DFT results

r²SCAN with spin–orbit coupling run on tetragonal CsPb2Cl5, electrons in the conduction band finished: thermopower S with 1e+18 carriers/cm³ at 900 K = -708 uV/K, thermopower S with 1e+19 carriers/cm³ at 900 K = -510 uV/K, thermopower S with 1e+20 carriers/cm³ at 900 K = -314 uV/K, thermopower S with 1e+21 carriers/cm³ at 900 K = -136 uV/K
r²SCAN+rVV10 run on orthorhombic Cr2Se2IBr (Pmm2, No. 25) finished: n(Cr 3d) per atom summed over filled states = 4.7, DOS-weighted average of E − E_VBM over occupied Cr 3d states = -2.25 eV, n(Se 4p) per atom summed over filled states = 4.6, DOS-weighted average of E − E_VBM over occupied Se 4p states = -2.96 eV, n(I 5p) per atom summed over filled states = 5.2, DOS-weighted average of E − E_VBM over occupied I 5p states = -2.23 eV
r²SCAN+rVV10 run on rhombohedral Zn2P2Se6 (R-3, No. 148), for T = 300 K finished: cubic-to-harmonic force ratio in percent at classical thermal displacements = 17, 4ph percentage of the scattering rate of heat-carrying modes = 13, Wigner coherence term as a percentage of total κL = 18
PET-MAD-S 1.6 (machine-learned potential) run on cubic CdLa3O (Pm-3m, No. 221), uniaxially strained by +2% along [110] finished: lowest zone-center optical phonon frequency (negative if imaginary) = 57.11 cm^-1
r²SCAN+U run on Mg5Ti13O30 (Cm) finished: energy above the hull (EAH) = 0.0 meV atom⁻¹, crystallographic density Dx = 3.69 g/cm3
DFT (r2SCAN) run on β-YSF finished: E_form = -3.32 eV/atom
DSH run on rock-salt GaN (Fm-3m, No. 225) finished: theoretical bandgap = 2.43 eV; vs measured: GaN (phase not stated): band gap 3.4 eV (direct, approximate)
r²SCAN with spin–orbit coupling run on Ba2Sr2Bi2S (I4/mmm) (remark: The undoped crystal's own electrons and holes change the coefficient by 10 μV/K or more up to 10¹⁸ per cm³ at 600 K and up to 10¹⁹ at 900 K, and the second set's often at heavier doping and lower temperature too. Those values hang on the gap, and on giving electrons and holes the same relaxation time. r2SCAN usually makes a gap too narrow) finished: 300 K thermoelectric power (TEP) without doping = -116 uV/K, 600 K thermoelectric power (TEP) without doping = -60 uV/K, 900 K thermoelectric power (TEP) without doping = -51 uV/K
DFT (r2SCAN) run on Au7Zn2Ga2 (C2/m) finished: n(Au 5d) per atom summed over filled states = 9.7, gold 5d band centre (filled states only, Fermi level at zero) = -4.71 eV, n(Zn 3d) per atom summed over filled states = 10, zinc 3d band centre (filled states only, Fermi level at zero) = -7.73 eV, n(Ga 4s) per atom summed over filled states = 1.4, gallium 4s band centre (filled states only, Fermi level at zero) = -6.63 eV
DFT (r2SCAN) run on monoclinic Na2Mg2O3 (P2_1/c, No. 14) finished: theoretical bandgap = 3.31 eV
hybrid DFT (HSE06) run on orthorhombic PbGaO(BO3) (Pnma, No. 62), (1 0 0)-oriented surface, outermost layer O (out of 3 O), subsurface B, 2 O (out of 3 O) and O, from the bulk band edges finished: surface ionization energy = 7.75 eV
r²SCAN+U run on rhombohedral Ba2InMoO6 (R-3m, No. 166) finished: crystallographic density Dx = 6.48 g/cm3
r²SCAN+rVV10 run on CsZnNpSe3 (Cmcm) finished: saturation magnetic polarisation Js = 0.25 T
DFT (r2SCAN) run on hexagonal La3Co2In3 (P-62m, No. 189) finished: ⟨q_Bader⟩(La) = 1.23 e, ⟨q_Bader⟩(Co) = -0.85 e, ⟨q_Bader⟩(In) = -0.66 e
r²SCAN+U run on orthorhombic Ca14CuCdO16 (Pmmm, No. 47) finished: B0 = 117 GPa
DFT (r2SCAN) run on Ni3Pt (I4/mmm) finished: Ni 3d contribution to N(EF) in states per eV per Ni atom = 1.38, Pt 5d contribution to N(EF) in states per eV per Pt atom = 0.48
DFT (r2SCAN) run on tetragonal MnFe2ZnC (P4/mmm, No. 123) finished: electric field gradient Vzz at Zn = 0.67 ×10²¹ V/m², ηQ(Zn) = 0.11, size of the Zn NMR quadrupolar coupling CQ = 1.97 MHz, highest zero-field quadrupole resonance frequency of the Zn nuclei = 0.590 MHz, electric field gradient Vzz at C = 0.45 ×10²¹ V/m², ηQ(C) = 0.49
hybrid DFT (HSE06) run on monoclinic C14H16MnN2O6 (P2_1/c, No. 14) finished: theoretical smallest valence-to-conduction band separation at the same k-point = 3.47 eV
r²SCAN+rVV10 run on cubic La3Pt3Bi4 (I-43d, No. 220), (1 0 0)-oriented surface, outermost layer a half-occupied layer of La2Pt2, subsurface 2 Bi finished: shift of the outer La atoms toward the vacuum, relative to the slab midplane = -0.52 angstrom, shift of the outer Pt atoms toward the vacuum, relative to the slab midplane = -0.60 angstrom
hybrid DFT (HSE06) run on CrGeWO6 (P42nm) finished: highest Cr on-site moment magnitude within atom-centered spheres = 2.44 Bohr magnetons, highest W on-site moment magnitude within atom-centered spheres = 0.43 Bohr magnetons
r²SCAN+rVV10 and r²SCAN run on trigonal Mg4CdTe5 (P3m1, No. 156) finished: frequency of the strongest IR mode = 242 cm^-1, intensity of the strongest infrared line = 869 km/mol, IR intensity summed over all modes = 2359 km/mol, highest polar longitudinal optical phonon frequency = 289 cm^-1
r²SCAN+U run on orthorhombic Ra2ZnPuO6 (Immm, No. 71) finished: energy above the hull (EAH) = 0.0 meV atom⁻¹, crystallographic density Dx = 9.31 g/cm3
r²SCAN+U+rVV10 run on orthorhombic Na5TiCl8 (Cmmm, No. 65) finished: effective density of states in the valence band at room temperature = 4.2e+20 cm⁻³, separation of the two highest valence bands in the VBM spin channel = 1.56 eV, absolute energy difference between the majority- and minority-spin VBMs = 1.61 eV
DFT (r2SCAN) run on monoclinic Al2Ge2O7 (P2/m, No. 10) finished: modulus of rigidity = 117 GPa, E = 298 GPa